First-principles data

compound & symmetry & system & method & remark & energy of formation [eV/atom] \\
\hline
rhombohedral NiMn$_{15}$O$_{32}$ & R$\bar{3}$m & - & r2SCAN+U & - & -1.70 \\
orthorhombic KCuHfSeS$_{2}$ & Cmcm & - & r2SCAN meta-GGA & - & -1.41 \\
monoclinic ZrTiS$_{2}$Se$_{2}$ & P2/m & two-dimensional (2D) nanosheet, 1 layer thick & r2SCAN+D3(BJ) & - & -1.46 \\
monoclinic Ta$_{2}$OCl$_{8}$ & C2/m & - & r2SCAN+rVV10 & - & -1.77 \\
orthorhombic C$_{4}$H$_{6}$N$_{2}$S$_{2}$Ge & Pmmn & - & r2SCAN+D3(BJ) & - & -0.08 \\
monoclinic C$_{20}$H$_{14}$BN & P2$_{1}$ & - & r2SCAN+rVV10 & - & -0.01 \\
cubic WSTe & F$\bar{4}$3m & - & r2SCAN+D3(BJ) & - & -0.48 \\
rhombohedral Nb$_{2}$Pd$_{2}$Be$_{15}$ & R$\bar{3}$m & - & r2SCAN+rVV10 & - & -0.24 \\
Mg2HgZnSeTe3 & Cm & - & PET-OMat-S (machine-learned potential) & - & -0.62 \\
Cd5TeS4 & P3m1 & - & r2SCAN+rVV10 & - & -0.70 \\
monoclinic Li$_{2}$CaAsP & Cm & - & DFT (PBEsol) & doubtful: it relaxed to a cell whose proportions differ from the given one's by over 8% & -0.81 \\
trigonal K$_{3}$LiCr$_{2}$O$_{8}$ & P$\bar{3}$m1 & - & r2SCAN meta-GGA & - & -2.14 \\
rhombohedral YCu$_{8}$Ag$_{3}$ & R3m & - & r2SCAN meta-GGA & - & -0.06 \\
orthorhombic (H$_{3}$O)SO$_{3}$Cl & Pnma & - & r2SCAN+rVV10 & - & -1.12 \\
tetragonal V$_{4}$Fe$_{5}$Ge & P4/mmm & - & MS-B86bl & doubtful: it includes the strain energy of another functional's geometry & -0.16 \\
Ga$_{0.378}$In$_{0.622}$As & F$\bar{4}$3m & randomly substituted solid solution & r2SCAN+rVV10 & - & -0.37 \\
tetragonal ThMgAl$_{44}$Si$_{14}$ & P4/m & - & r2SCAN meta-GGA & - & 0.14 \\
BaTi2Nb2O6 & P4/mmm & - & HSE06 hybrid DFT & - & -2.73 \\
tetragonal ScLa$_{2}$Ga$_{3}$ & P4/mmm & - & vdW-DF3-opt1 & - & -0.60 \\
tetragonal Mn$_{2}$Nb$_{5}$O$_{4}$ & I4/mmm & - & r2SCAN meta-GGA & - & -1.57 \\
hexagonal SrTl$_{2}$ & P6$_{3}$/mmc & - & r2SCAN meta-GGA & - & -0.45 \\
orthorhombic AgPtAsS$_{2}$ & Cmc2$_{1}$ & - & r2SCAN+rVV10 & - & -0.37 \\
Pt5Ag3 & Amm2 & - & HSE06 hybrid DFT & doubtful: it includes the strain energy of another functional's geometry & -0.04 \\
ZnVP2O7 & P-1 & - & r2SCAN+U & - & -2.37 \\
rhombohedral HfSeI$_{2}$ & R3m & - & MACE-MPA-0 (machine-learned potential) & - & -0.59 \\
tetragonal K$_{2}$SiH$_{5}$F & I4mm & - & r2SCAN meta-GGA & - & -0.79 \\
tetragonal Mn$_{4}$Al$_{2}$InGa & P4/mmm & (1,1) superlattice & DFT-LDA & doubtful: it includes the strain energy of another functional's geometry & -0.07 \\
MoMn3C & P-4m2 & - & r2SCAN meta-GGA & - & 0.16 \\
orthorhombic V$_{5}$Ru$_{6}$Ir & Immm & - & r2SCAN meta-GGA & - & -0.29 \\
tetragonal Rb$_{3}$SF & P4/mbm & - & r2SCAN+rVV10 & - & -1.89 \\
Li3Ba2USe6 & C2/m & - & r2SCAN+rVV10 & - & -1.71 \\
Ag2Au3 & C2/m & - & r2SCAN meta-GGA & - & -0.06 \\